Ta₂S₃ (P6₃22, hexagonal) / r²SCAN / vib. entropy (50 K) 8.5 J/(mol K) / vib. entropy (100 K) 32.5 J/(mol K) / vib. entropy (200 K) 83.5 J/(mol K) / vib. entropy (298 K) 124.0 J/(mol K) / vib. entropy (600 K) 204.5 J/(mol K) / vib. entropy (1000 K) 267.0 J/(mol K)
brownmillerite Sr₂ScGaO₅ / r²SCAN / vib. entropy (50 K) 13.5 J/(mol K) / vib. entropy (100 K) 54.0 J/(mol K) / vib. entropy (200 K) 135.9 J/(mol K) / vib. entropy (298 K) 203.4 J/(mol K) / vib. entropy (600 K) 342.0 J/(mol K) / vib. entropy (1000 K) 452.7 J/(mol K)
Rb₃Sc₃HfSe₈ (R-3m, rhombohedral) / r2SCAN+rVV10 / vib. entropy (50 K) 78 J/(mol K) / vib. entropy (100 K) 222 J/(mol K) / vib. entropy (200 K) 436 J/(mol K) / vib. entropy (298 K) 578 J/(mol K) / vib. entropy (600 K) 832 J/(mol K) / vib. entropy (1000 K) 1023 J/(mol K)
TaSe₃ (P2₁/m, monoclinic) / r2SCAN+rVV10 / vib. entropy (50 K) 13.2 J/(mol K) / vib. entropy (100 K) 45.6 J/(mol K) / vib. entropy (200 K) 100.0 J/(mol K) / vib. entropy (298 K) 136.8 J/(mol K) / vib. entropy (600 K) 204.8 J/(mol K) / vib. entropy (1000 K) 255.2 J/(mol K)
BaHf(BO₃)₂ (R-3c, rhombohedral) / r²SCAN / vib. entropy (50 K) 21 J/(mol K) / vib. entropy (100 K) 61 J/(mol K) / vib. entropy (200 K) 135 J/(mol K) / vib. entropy (298 K) 193 J/(mol K) / vib. entropy (600 K) 326 J/(mol K) / vib. entropy (1000 K) 441 J/(mol K)
V₃Te (Pm-3n, cubic) / r²SCAN / vib. entropy (50 K) 5.2 J/(mol K) / vib. entropy (100 K) 24.8 J/(mol K) / vib. entropy (200 K) 70.4 J/(mol K) / vib. entropy (298 K) 104.8 J/(mol K) / vib. entropy (600 K) 170.8 J/(mol K) / vib. entropy (1000 K) 220.8 J/(mol K)
Ag₂CdSnTe₃S (Cm, monoclinic) / r2SCAN+rVV10 / vib. entropy (50 K) 85.6 J/(mol K) / vib. entropy (100 K) 175.2 J/(mol K) / vib. entropy (200 K) 293.6 J/(mol K) / vib. entropy (298 K) 369.6 J/(mol K) / vib. entropy (600 K) 506.4 J/(mol K) / vib. entropy (1000 K) 607.2 J/(mol K)
La₂SiO₅ (C2/c, monoclinic) / r²SCAN / vib. entropy (50 K) 15.2 J/(mol K) / vib. entropy (100 K) 49.6 J/(mol K) / vib. entropy (200 K) 117.6 J/(mol K) / vib. entropy (298 K) 172.0 J/(mol K) / vib. entropy (600 K) 289.6 J/(mol K) / vib. entropy (1000 K) 385.6 J/(mol K)
Ag₂InBSe₄ (I-4, tetragonal) / r²SCAN / vib. entropy (50 K) 60.8 J/(mol K) / vib. entropy (100 K) 133.6 J/(mol K) / vib. entropy (200 K) 239.2 J/(mol K) / vib. entropy (298 K) 309.6 J/(mol K) / vib. entropy (600 K) 441.6 J/(mol K) / vib. entropy (1000 K) 542.4 J/(mol K)
PSe (C2/m, monoclinic) / r2SCAN+rVV10 / vib. entropy (50 K) 12.4 J/(mol K) / vib. entropy (100 K) 27.8 J/(mol K) / vib. entropy (200 K) 51.2 J/(mol K) / vib. entropy (298 K) 68.0 J/(mol K) / vib. entropy (600 K) 100.8 J/(mol K) / vib. entropy (1000 K) 125.8 J/(mol K)
CuInTe₂ (Pmn2₁, orthorhombic) / r2SCAN+rVV10 / vib. entropy (50 K) 34.0 J/(mol K) / vib. entropy (100 K) 78.0 J/(mol K) / vib. entropy (200 K) 138.4 J/(mol K) / vib. entropy (298 K) 176.4 J/(mol K) / vib. entropy (600 K) 244.8 J/(mol K) / vib. entropy (1000 K) 295.6 J/(mol K) [experimental value: CuInTe2 (I-42d): standard entropy = 180.8 J/(mol K) (298 K, integrated from measured Cp, low-temperature calorimetry)]
Gd6MoO12 (R-3) / r²SCAN / vib. entropy (50 K) 34 J/(mol K) / vib. entropy (100 K) 120 J/(mol K) / vib. entropy (200 K) 291 J/(mol K) / vib. entropy (298 K) 431 J/(mol K) / vib. entropy (600 K) 726 J/(mol K) / vib. entropy (1000 K) 958 J/(mol K)